r2SCAN meta-GGA run on LaC2IO6 (C2/c) finished: average net Bader charge per La atom = 2.35 e, average net Bader charge per C atom = 2.38 e, average net Bader charge per I atom = 0.57 e, average net Bader charge per O atom = -1.28 e
r2SCAN+rVV10 run on RbSnP (P63mc) finished: electron effective mass in the ab plane = 0.17 m_0, electron mass parallel to the c-axis = 0.25 m_0
r2SCAN+rVV10 with HSE06 band edges run on nickel germanide (101) [Pnma] contact to thorium dioxide (111) [Fm-3m] (remark: this method failed a lab check: a barrier's change between two metals on one substrate) finished: barrier height ΦBn = 2.62 eV, barrier height ΦBp = 3.41 eV
PBEsol+DMFT run on LiScRhSb (F-43m) finished: maximum PM-phase persistent d-shell moment = 0.025 μB, largest instantaneous d-shell magnetic moment = 1.125 μB
r2SCAN meta-GGA run on Ca1 Ge2 La1 Pd1 (C2/m) finished: PDOS(EF) of calcium 3d orbitals per eV per atom of Ca = 0.24, PDOS(EF) of lanthanum 5d orbitals per eV per atom of La = 0.57, PDOS(EF) of lanthanum 4f orbitals per eV per atom of La = 0.081, PDOS(EF) of palladium 4d orbitals per eV per atom of Pd = 0.27, PDOS(EF) of germanium 4s orbitals per eV per atom of Ge = 0.011, PDOS(EF) of germanium 4p orbitals per eV per atom of Ge = 0.50
r2SCAN shifted to the HSE06 gap run on B6 Cd1 O12 Ra2 (R-3) finished: direct-transition absorption onset at α = 1 × 10⁴ cm⁻¹ = 6.81 eV, theoretical absorption onset energy minus bandgap = 0.77 eV, direct-transition absorption onset at α = 10 × 10⁴ cm⁻¹ = 7.85 eV, direct-transition absorption coefficient α(589 nm) = 0.00 per μm, limiting efficiency of a 0.5-micrometre-thick solar cell based on the direct absorption spectrum = 0.0 %
r2SCAN meta-GGA run on BaEr2S4 (Pnma) finished: electric field gradient Vzz at Ba = 4.41 ×10²¹ V/m², Ba quadrupolar asymmetry parameter ηQ = 0.66, absolute value of eQV_zz/h at the barium nucleus = 25.1 MHz, highest pure quadrupole resonance frequency of barium = 13.5 MHz
an optimally tuned hybrid (PBE-based, with a spin-orbit correction) run on Au3 Hf2 Na1 O6 (C2/m) finished: theoretical difference between the minimum direct gap and the fundamental gap with the optimally tuned hybrid functional = 0.10 eV
r2SCAN meta-GGA run on Ga6 Hf1 Sc1 (P4/mmm) finished: absolute value of eQV_zz/h at the hafnium nucleus = 273 MHz, highest pure quadrupole resonance frequency of hafnium = 58.5 MHz
PET-OMat-S (machine-learned potential) run on Nb10Sn7 (P-31m) finished: bulk modulus B0 = 144 GPa
r2SCAN meta-GGA run on Bi1 Lu1 O3 (C2/c), (111)-oriented surface, outermost layer a half-occupied layer of O, subsurface Bi finished: occupied surface-state level above the bulk VBM = 0.13 eV, average surface stress (fxx + fyy)/2 (positive in tension) = 0.5 N/m
GFN1-xTB (tight binding) run on Ge1 Si3 Sn4 (R3m) finished: lowest zone-centre optic mode frequency (negative when imaginary) = 18.53 cm^-1
HSE06 hybrid DFT run on F3 Mn2 (F-43m) finished: largest site-resolved magnetic moment = 4.00 μB, net magnetization = 0.00 T, energy by which FM order is favored over the best competing order = -74 meV per magnetic atom
r2SCAN+DMFT at 600 K with a fixed double counting run on B4 Mn3 W1 (Pm) finished: magnetic-ion contribution to the states at the poorer edge of the DMFT gap (0 if there is no gap or a wide band sets it) = 0.00 %, mean long-time local moment on manganese in dynamical mean-field theory = 1.33 μB
r2SCAN+rVV10 run on H1 Li1 O3 P1 Tl1 (C2) finished: electric field gradient Vzz at Li = -0.025 ×10²¹ V/m², Li quadrupolar asymmetry parameter ηQ = 0.94, absolute value of eQV_zz/h at the lithium nucleus = 0.024 MHz, highest pure quadrupole resonance frequency of lithium = 0.014 MHz, electric field gradient Vzz at Tl = -6.71 ×10²¹ V/m², Tl quadrupolar asymmetry parameter ηQ = 0.60
r2SCAN meta-GGA run on L12 ScAl3, calculated at 300 K finished: cubic anharmonicity of the forces at classical thermal amplitudes as a percentage of the harmonic term = 13, percentage contribution of four-phonon processes to the scattering of heat-carrying phonons = 23, percentage of lattice thermal conductivity from wave-like tunnelling = 0.00
r2SCAN meta-GGA run on S6 Sc5 (C2/m) finished: bulk modulus B0 = 87 GPa
r2SCAN meta-GGA run on Co1 Cu2 S8 Ti3 (R-3m) finished: slope of ln(magnetic moment) vs. ln(volume) = 3.38, bulk modulus −V(∂P/∂V) = 99.8 GPa
r2SCAN meta-GGA run on Ba1 In2 Pd1 Si1 (I4mm) finished: L* (CIELAB colour) = 80, a* coordinate in CIELAB color space = -3, CIELAB b* = 1, chroma C* = 3
GGA-PBEsol run on Ca1 Cu2 Se2 (P-3m1) finished: c44 = -1.64 GPa
r2SCAN and r2SCAN+rVV10 run on Bi1 Ca1 Cu1 Se3 (P21/m) finished: low-frequency dielectric constant = 31.3
r2SCAN meta-GGA run on Ca1 La1 O6 Ti2 (Pmn21) finished: distance between the nearest titanium and oxygen atoms = 1.98 Å, distance between the nearest calcium and oxygen atoms = 2.39 Å, distance between the nearest lanthanum and oxygen atoms = 2.43 Å
r2SCAN meta-GGA run on CuSO4·H2O (P-1) finished: VB1–VB2 splitting in the spin channel of the VBM = 0.11 eV
r2SCAN meta-GGA run on Ga5 La3 (Cmcm) finished: imaginary dielectric function ε2 (interband only) at 3 eV = 13, imaginary dielectric function ε2 (interband only) at 5 eV = 11
r2SCAN shifted to the HSE06 gap with spin–orbit coupling run on Rb2Cd2Po2S (C2/m) finished: static refractive index n(0) = 2.59, optical permittivity ε_opt = 6.73, real part of the complex refractive index at 589 nm = 2.91, long-wavelength refractive-index anisotropy = 0.252, optical anisotropy Δn (589 nm) = 0.416, direct-transition absorption onset at α = 1 × 10⁴ cm⁻¹ = 1.29 eV
GGA-PBEsol run on Al3 Cu1 Ru2, (010)-oriented film, ≈12-Å-thick layer, film plane {110} in the underlying cubic frame, outermost Ru exchanged for Co finished: WF = 4.73 eV
r2SCAN+U run on Ca1 Cr3 O13 P3 (P21/m) finished: ⟨V_Bader⟩(Ca) = 12.4 Å^3, ⟨V_Bader⟩(Cr) = 8.2 Å^3, ⟨V_Bader⟩(P) = 2.8 Å^3, ⟨V_Bader⟩(O) = 14.5 Å^3
r2SCAN meta-GGA run on Cu1 Mn2 Zn6 (P6/mmm) finished: electronic density of states at the Fermi level N(EF) = 0.32 per eV per atom
r2SCAN meta-GGA run on ScAm2TaO6 (P21/c) finished: me* (DOS) = 0.94 m_0, NC (300 K) = 2.3e+19 cm^-3, spacing of the two lowest conduction bands in the spin channel of the CBM = 0.03 eV, mh* = 9.2 m_0, m*_DOS,h = 11 m_0, effective density of states in the valence band at 300 K = 9.6e+20 cm^-3
BEEF-vdW run on MoAl4 (Cm), Cd substituting for Mo (10-fold site), 1 in 6 finished: N(E) within ~0.4 eV of EF = 0.311 states/eV per atom
r2SCAN meta-GGA run on Ga1 Ni9 Zn2 (P4/mmm) finished: slope of ln(magnetic moment) vs. ln(volume) = 0.99, bulk modulus −V(∂P/∂V) = 196 GPa
GGA-PBEsol run on As1 In2 N1 (P3m1), +1.5% (10-10) biaxial strain finished: V/N = 21.5 Å^3/atom